First-principles data

We ran r2SCAN+rVV10 on C7H7NO2S (P21/c) and found that its field gradient Vzz (N) is -2.41 ×10²¹ V/m², its field gradient's asymmetry (N) is 0.43, its quadrupole coupling size (N) is 1.19 MHz, its highest NQR line (N) is 1.02 MHz, its field gradient Vzz (S) is 16.1 ×10²¹ V/m² and its field gradient's asymmetry (S) is 0.46.

When CaSn2Bi (P4/mmm) is calculated with r2SCAN+rVV10, the field gradient Vzz (Bi) is 61.3 ×10²¹ V/m², the field gradient's asymmetry (Bi) is 0.00, the quadrupole coupling size (Bi) is 626 MHz and the highest NQR line (Bi) is 104 MHz.